| Formula | Symmetry | Case | Functional | Volume [Å³ per atom] |
|---|---|---|---|---|
| LaF2I | R-3m | +1.5% biaxial strain in the (0001) plane | HSE06+D3 | 22.7 |